Simulation summary

| compound | space group | functional | unit cell volume (hexagonal axes) [Å³] | number of formula units Z |
|---|---|---|---|---|
| Mg$_{2}$Cu$_{3}$Ag | R-3m, no. 166 | SevenNet-0 (machine-learned potential) | 282.7 | 3 |